| formula | symmetry | method | remark | result |
|---|---|---|---|---|
| NaLiMoO4 | Imma | r2SCAN meta-GGA | - | total magnetic moment 0.00 μB per formula unit |
| Ti3O3N2 | Cmcm | HSE06 hybrid DFT | - | total magnetic moment 0.00 μB per formula unit |
| LiMoO2 | P-1 | r2SCAN meta-GGA | - | magnetic moment per formula unit 0.00 μB |
| Ba6Ni3O10 | Imm2 | r2SCAN meta-GGA | the magnetic order is undecided | net moment 2.45 μB/formula unit |
| La4Hf3O12 | R-3 | DFT (PBE) | - | magnetic moment per formula unit 0.00 μB |
| FePd2 | I4/mmm | r2SCAN meta-GGA | - | total spin moment 4.01 μB per formula unit |
| SrZnGe | P-6m2 | r2SCAN meta-GGA | - | magnetic moment 0.00 μB/formula unit |
| K2ThOs4Si2P2 | I4/mmm | r2SCAN meta-GGA | - | net moment 0.00 μB/formula unit |
| NbO2Br | Pnma | r2SCAN+rVV10 | - | magnetic moment per formula unit 0.00 μB |
| ZnCu2SnO5 | P3m1 | DFT-LDA | - | magnetic moment per formula unit 0.18 μB |
| YThScGa6 | P-6m2 | r2SCAN meta-GGA | - | total magnetic moment per formula unit 0.00 μB |
| K3OsNb2O9 | P63/mmc | r2SCAN meta-GGA | - | net magnetic moment 0.00 μB/formula unit |